Simulation summary

compound & space group & functional & remark & result \\
\hline
Si5Ge2Sn3 & Cm & GFN1-xTB (tight binding) & - & volume of the unit cell 503.8 Å³; number of formula units Z 2; volume per atom 25.19 Å³ \\
orthorhombic AgCuTa$_2$S$_6$ & Cmmm, no. 65 & optB88-vdW & - & volume of the unit cell 397.9 Å³; number of formula units Z 2 \\
tetragonal TiIrRhIn & I-4m2, no. 119 & PBEsol & - & volume of the unit cell (8 atoms) 122.7 Å³; volume per atom 15.34 Å³ \\
orthorhombic IrCuO$_4$ & Cmmm, no. 65 & N12 & doubtful & volume of the unit cell 123.7 Å³; number of atoms in the cell 12 \\
trigonal InGaP$_2$ & P3m1, no. 156 & r2SCAN & - & volume of the unit cell 183.6 Å³; number of atoms in the cell 8 \\
tetragonal Co$_2$NbGe$_2$ & I4/mmm, no. 139 & r2SCAN & - & volume of the unit cell 136.9 Å³; number of atoms in the cell 10 \\
cubic Cs$_2$NpI$_6$ & Fm-3m, no. 225 & PBEsol & - & volume of the unit cell 1611 Å³; number of formula units Z 4; volume per atom 44.76 Å³ \\
orthorhombic GaAl$_2$CrO$_6$ & Cmc2$_1$, no. 36 & r2SCAN+U & - & volume of the unit cell (40 atoms) 383.6 Å³ \\